We ran r2SCAN on (C₅H₅NBr)(BF₄) (space group C2/c, no. 15) and found that its total spin moment is 0.00 μB per formula unit.
We ran r2SCAN on SrHf₄(PO₄)₆ (space group R3̄, no. 148) and found that its total spin moment is 0.00 μB per formula unit.
We ran r2SCAN on RhTi2Te4 (space group C2/m) and found that its total spin moment is 0.00 μB per formula unit.
We ran r2SCAN on Mg₁₄AlCr₃O₆(CO₃)₁₄ (space group R3, no. 146) (remark: the magnetic order is undecided) and found that its total spin moment is 3.00 μB per formula unit.
We ran r2SCAN on the La-Y-Mg compound LaY₂Mg₃ (space group P4/mmm, no. 123) and found that its total spin moment is 0.1 μB per formula unit.
When the calcium hafnium oxide CaHf₁₅O₃₁ (space group P1, no. 1) is calculated with r2SCAN, the total spin moment is 0.00 μB per formula unit.
When the zirconium phosphide Zr₃P (space group Pnma, no. 62) is calculated with PBEsol, the total spin moment is 0.00 μB per formula unit.
When ZnGeO₂ (space group Pca2₁, no. 29) is calculated with r2SCAN, the total spin moment is 0.00 μB per formula unit.
When alpha-nitrogen tetroxide is calculated with r2SCAN+U+rVV10, the total spin moment is 0.00 μB per formula unit.
When the zirconium tantalum vanadium oxide ZrTaV₂O₆ (space group R3, no. 146) is calculated with PBEsol (remark: another spin order may be lower), the total spin moment is 3.83 μB per formula unit.
We ran r2SCAN on Ti3Cu2Zn3 (space group Immm) and found that its total spin moment is 0.00 μB per formula unit.
We ran PBEsol on cerium oxyselenide (space group P3̄m1, no. 164) (remark: other calculations of this phase find no net moment) and found that its total spin moment is 2.00 μB per formula unit.
When Li2Zn2GeTe5 (space group C2) is calculated with r2SCAN, the total spin moment is 0.00 μB per formula unit.
When SnSbTeSI (space group R3̄m, no. 166) is calculated with r2SCAN+rVV10, the total spin moment is 0.00 μB per formula unit.
When CaAg (space group P63/mmc) is calculated with r2SCAN, the total spin moment is 0.00 μB per formula unit.
We ran r2SCAN on the Ti-Cd compound Ti₃Cd (space group Pm3̄n, no. 223) and found that its total spin moment is 0.00 μB per formula unit.
When cobalt tantalate (space group P4₂/mnm, no. 136) is calculated with r2SCAN, the total spin moment is 0.00 μB per formula unit.
We ran r2SCAN on Ca7Ti6Al5 (space group P-4m2) (remark: the magnetic order is undecided) and found that its total spin moment is 0.09 μB per formula unit.
When MnAl (space group Pm-3m) is calculated with OFR2 (remark: another spin order may be lower), the total spin moment is 1.89 μB per formula unit.
When CuCr4FeS8 (space group F-43m) is calculated with PBEsol, the total spin moment is 7.11 μB per formula unit.
When Bi2Fe2In2O9 (space group Pbam) is calculated with r2SCAN+U, the total spin moment is 0.00 μB per formula unit.
When the cesium sodium arsenide CsNa₂As (space group Pmmn, no. 59) is calculated with r2SCAN+rVV10, the total spin moment is 0.00 μB per formula unit.
We ran HSE06 on V₄Nb₂MoWTe₁₆ (space group Amm2, no. 38) (remark: doubtful: the cells may be in different spin or electronic states, so their differences needn't come from the stated change; another spin order may be lower) and found that its total spin moment is 4.31 μB per formula unit.
We ran r2SCAN+rVV10 on InSb₂Se₄Br (space group R3m, no. 160) and found that its total spin moment is 0.00 μB per formula unit.